Computed values

Formula & Symmetry & Functional & Result \\
\hline
B31 nickel monosilicide & - & LDA & cell volume V (8 atoms) 92.30 Å³ \\
erbium dialuminide & Fd-3m & MACE-MPA-0 (machine-learned potential) & cell volume V (24 atoms) 481.0 Å³ \\
magnesium dibromide & P6_3mc & rev-vdW-DF2 & cell volume V (Z = 2) 159.3 Å³ \\
BaCaSb2N2 & P-4m2 & LDA & cell volume V 124.4 Å³; number of formula units Z 1 \\